* CaGa2Br8 (C2/m): HSE06 calculated minimum direct energy gap 4.29 eV, calculated E_g^SOC 4.15 eV, calculated minimum direct band gap with spin-orbit coupling 4.15 eV
* Pb3F4Br2 (P-3m1): SevenNet-l3i5 (machine-learned potential) E_f -1.95 eV per atom
* amorphous ZrO2, Gd on Zr's site, mean over sites: HSE06 (remark: this method missed its lab check; a learned potential made the glass) vertical CTL (0 → -1) vs. VBM 2.61 eV, E_c − E_vert(0→-1) 2.61 eV
* BaTe4O9 (C2/c), tellurium interstitial (Te_i), in the growth limit that most favours this defect: r2SCAN with HSE06 band edges (remark: further charges may be stable) formation energy in the +4 charge state with the Fermi level at the valence band maximum -2.88 eV, formation energy in the +3 charge state with the Fermi level at the valence band maximum -1.74 eV, formation energy in the +2 charge state with the Fermi level at the valence band maximum -0.76 eV, formation energy in the +1 charge state with the Fermi level at the valence band maximum 0.85 eV, formation energy in the 0 charge state with the Fermi level at the valence band maximum 2.60 eV, formation energy in the -1 charge state with the Fermi level at the valence band maximum 6.14 eV